First-principles data

Calculations on monoclinic Sr$_2$MgAlN$_3$ (No. 8) with r2SCAN meta-GGA yield a ΔH$_f$ of -1.0 eV/atom.
Calculations on Mg3HgPo4 (P-43m) with r²SCAN+rVV10 yield a ΔH$_f$ of -0.5 eV/atom.
Calculations on orthorhombic Ra$_2$U$_2$O$_7$ (No. 74) with r²SCAN+U yield a ΔH$_f$ of -3.5 eV/atom.
With r2SCAN meta-GGA, we obtain for trigonal Sr$_3$Mg$_2$Au$_4$Ga$_2$ (No. 164) a ΔH$_f$ of -0.6 eV/atom.
With r²SCAN+rVV10, we obtain for monoclinic Y$_4$Bi$_3$Sb (No. 13) a ΔH$_f$ of -1.2 eV/atom.
With r2SCAN meta-GGA, we obtain for monoclinic Sr$_5$Ga$_2$ (No. 15) a ΔH$_f$ of -0.3 eV/atom.
With r2SCAN meta-GGA, we obtain for tetragonal TiNi$_2$Ru (No. 123) a ΔH$_f$ of -0.4 eV/atom.
Calculations on tetragonal LiTi$_2$As$_3$ (No. 115) with rSCAN yield a ΔH$_f$ of -0.7 eV/atom.